Compound & Space group & System & Method & Remark & Result \\
\hline
C₁₈H₂₈N₂O₂ & P1̄ & - & r2SCAN+rVV10 & - & elastic constant (C11) 19.1 GPa; elastic constant (C12) 11.4 GPa; elastic constant (C13) 9.4 GPa; elastic constant (C22) 17.9 GPa; elastic constant (C23) 10.2 GPa; elastic constant (C33) 21.2 GPa \\
Mg7Ag2Zn2 & Imm2 & - & r2SCAN & - & unscreened plasma energy of free electrons 6.32 eV; least unscreened plasma energy over polarisations 6.22 eV; lowest plasmon 10.23 eV; plasmonic quality −ε1/ε2 at 633 nm 1.7; sunlight absorbed by an opaque piece 15 %; daylight through a 10 nm film 22 % \\
N_Ge substitutional impurity at the NiGe(010)∥Ge(001) interface & - & incorporated dose: 1.55x10^14 at/cm2 & HSE06 & another sort of site lies lower; an idealized interface; the same calculation in r2SCAN failed its lab check & energy relative to the main interface site (in place of Ge, in the interior of Ge) 1.82 eV; energy relative to the main interface site (in place of Ge, in the third atomic layer of Ge) 1.39 eV; energy relative to the main interface site (in place of Ge, in the first atomic layer of NiGe) 0.00 eV; energy relative to the main interface site (in place of Ge, in the interior of NiGe) 2.47 eV \\
Pb5Zn2Se3Te4 & Imm2 & - & PBEsol & - & lattice constant a 4.207 Å; lattice constant b 6.219 Å; lattice constant c 30.32 Å; density 8.015 g/cm³; mean distance to the nearest neighbour 2.932 Å \\
InO₂Ta & P2₁/c & - & r2SCAN & - & density 8.20 g/cm³; energy above competing phases 78 meV/atom; cohesive energy 6.10 eV/atom; states at Fermi level 0.15 per eV per atom \\
Nb₂Ta₂Ti₃ & C2/m & - & r2SCAN & - & states at Fermi level with spin-orbit coupling 1.55 per eV per atom; cohesive energy with spin-orbit coupling 5.90 eV/atom \\
BaMn2(PO4)2 & I41/acd & - & r2SCAN+U shifted to the HSE06 gap & - & refractive index at 589 nm (across c) 1.78; refractive index at 589 nm (along c) 1.76 \\
B₄RuW & P6̄m2 & - & r2SCAN & - & resistivity times mean free path along worst axis 17.4 ×10⁻¹⁶ Ω m² \\
Y4Rh7Bi6 & Im-3m & - & r2SCAN & - & plasma frequency 2.71 eV; rms Fermi velocity 3.62 ×10⁵ m/s; resistivity times mean free path 24.7 ×10⁻¹⁶ Ω m² \\
ordered Zr₀.₅Ti₀.₅IrSb & Pm & Mössbauer hyperfine parameters of 193Ir & r2SCAN & - & mean isomer shift against Ir metal 0.43 mm/s \\
AsC₃Sc₆ & P2₁/m & - & r2SCAN & - & nearest neighbours (Sc–C) 2.22 Å; nearest neighbours (Sc–As) 2.74 Å \\
CoPtSi₄ & R3̄m & - & MS0 & - & volume 14.1 Å³/atom \\
α-dibismuth trimolybdenum dodecaoxide & - & Sn-for-Bi substitution (SnBi), atomic position 4e: 0.09, 0.13, 0.42 & r2SCAN with HSE06 band edges & - & zero phonon line (hole capture at charge -1) 1.93 eV; relaxation energy (hole capture at charge -1) 0.80 eV; mean phonon energy (hole capture at charge -1) 59 meV; lower bound on the Huang Rhys factor (hole capture at charge -1) 13.5; classical barrier to nonradiative capture (hole capture at charge -1) 0.41 eV; emission peak if radiative (hole capture at charge -1) 1.14 eV \\
beta-SbO2 & C2/c & - & r2SCAN & - & highest polar longitudinal frequency 797 cm-1 \\
GaPO₄(101̄0) with a Ta₂N(101̄0) overlayer & - & - & r2SCAN+rVV10 & - & shortest distance across 2.15 Å \\
CoCs₂S₂ & Ibam & at T = 300 K & r2SCAN+rVV10 & - & median speed (heat carriers along the worst direction) 1.3 km/s; median lifetime (heat carriers along the worst direction) 7.5 ps \\